Calculated properties

Formula	Space group	Functional	Intraband plasma frequency [eV]	Square root of the mean-square Fermi velocity [×10⁵ m/s]	Resistivity–mean free path product (ρλ) [×10⁻¹⁶ Ω m²]	Plasma frequency along the direction where it is lowest [eV]	ħω_p (max) [eV]	Product of resistivity and electron mean free path along the most favourable axis [×10⁻¹⁶ Ω m²]
Ta4Nb3Fe	P4/mmm	r²SCAN	6.27	4.98	6.64	4.40	7.02	5.30